compound  space group  functional  result
Cu3Sc4Te8  Imm2  r2SCAN+rVV10  resistivity × MFP, worst axis 49.6 ×10⁻¹⁶ Ω m²
Li2Sm2Ge3  Cmcm  r2SCAN meta-GGA  resistivity × MFP, worst axis 117 ×10⁻¹⁶ Ω m²
Sr3Au2Zn  Pnma  r2SCAN meta-GGA  resistivity × MFP, worst axis 48.6 ×10⁻¹⁶ Ω m²
CuNiCoO4  C2/m  r2SCAN+U  resistivity × MFP, worst axis 62.7 ×10⁻¹⁶ Ω m²; spin polarisation of the current 100 %
Ta3PtN  P21/m  r2SCAN meta-GGA  resistivity × MFP, worst axis 28.8 ×10⁻¹⁶ Ω m²
Ta4WC5  R-3m  r2SCAN meta-GGA  resistivity × MFP, worst axis 9.05 ×10⁻¹⁶ Ω m²
cerium nickel borocarbide (CeNi2B2C)  I4/mmm  r2SCAN meta-GGA  resistivity × MFP, worst axis 11.7 ×10⁻¹⁶ Ω m²; spin polarisation of the current -22 %
Hf5Fe4Zn  P4/mmm  r2SCAN meta-GGA  resistivity × MFP, worst axis 52.0 ×10⁻¹⁶ Ω m²
Ba2Cu2Ga  R-3m  r2SCAN+rVV10  resistivity × MFP, worst axis 38.0 ×10⁻¹⁶ Ω m²; spin polarisation of the current -1 %
LaCrAl5  P4/mmm  r2SCAN meta-GGA  resistivity × MFP, worst axis 48.1 ×10⁻¹⁶ Ω m²
MnAsS  P21/c  r2SCAN meta-GGA  resistivity × MFP, worst axis 71.3 ×10⁻¹⁶ Ω m²
Ba5Ga4  C2/m  r2SCAN meta-GGA  resistivity × MFP, worst axis 44.7 ×10⁻¹⁶ Ω m²; spin polarisation of the current -4 %
NbMo14Al  Cmmm  r2SCAN meta-GGA  resistivity × MFP, worst axis 15.1 ×10⁻¹⁶ Ω m²
Y4CTeSe2  P2/m  r2SCAN meta-GGA  resistivity × MFP, worst axis 48.5 ×10⁻¹⁶ Ω m²
La2RhCu4Ga3  P-4m2  r2SCAN meta-GGA  resistivity × MFP, worst axis 25.4 ×10⁻¹⁶ Ω m²
TiMn4Pd15  P4/mmm  r2SCAN meta-GGA  resistivity × MFP, worst axis 27.0 ×10⁻¹⁶ Ω m²
Sr2YCu3O7  Pmmm  r2SCAN meta-GGA  resistivity × MFP, worst axis 300 ×10⁻¹⁶ Ω m²
Nb2Fe3Ir  R-3m  r2SCAN meta-GGA  resistivity × MFP, worst axis 17.8 ×10⁻¹⁶ Ω m²
SrCoAl2  Cmcm  r2SCAN meta-GGA  resistivity × MFP, worst axis 105 ×10⁻¹⁶ Ω m²
HfZrCuIn  P4mm  r2SCAN meta-GGA  resistivity × MFP, worst axis 26.1 ×10⁻¹⁶ Ω m²
FeSn  C2/m  r2SCAN meta-GGA  resistivity × MFP, worst axis 24.8 ×10⁻¹⁶ Ω m²; spin polarisation of the current 59 %
Mg3Pd2Ga7  C2/c  r2SCAN meta-GGA  resistivity × MFP, worst axis 32.4 ×10⁻¹⁶ Ω m²
Y8PTe3Se3  R-3m  r2SCAN+rVV10  resistivity × MFP, worst axis 80.6 ×10⁻¹⁶ Ω m²
NiPtGa  P63/mmc  r2SCAN meta-GGA  resistivity × MFP, worst axis 31.1 ×10⁻¹⁶ Ω m²